Calculated properties

VASP (RPBE) gives −1% strained Rh/Ir(111) a centre of gravity of the d band of -1.85 eV, a minimum site-exchange energy with the second layer of -0.04 eV, a vertical distance of OH above the scaling line of -0.04 eV and an ORR overpotential of 1.22 V.
Our DFT code (PBE) predicts that Rh₃Au-covered Ir(111) subjected to +2% strain at T = 200 °C has a centre of gravity of the d band of -1.82 eV, a minimum site-exchange energy with the second layer of 0.25 eV, a wavenumber of the C–O stretching vibration of CO adsorbed atop of 2027 cm-1, a desorption temp. of 537 K and a fractional coverage of CO of 0.50 ML.
Our DFT code (PBE) predicts that the Pd-terminated Pd/Re bilayer supported on Ru(0001) at T = 0 °C has a centre of gravity of the d band of -2.63 eV, a minimum site-exchange energy with the second layer of 1.62 eV, an adsorbate–substrate stretch frequency of on-top CO of 399 cm-1 and a fractional coverage of CO of 0.51 ML.
Our DFT code (PBE) predicts that Pt-covered Pd(111) under a strain of −2% at 150 °C has a centre of gravity of the d band of -2.29 eV, a minimum site-exchange energy with the second layer of 0.08 eV, an adsorbate–substrate stretch frequency of on-top CO of 502 cm-1, a desorption temp. of 505 K and a fractional coverage of CO of 0.56 ML.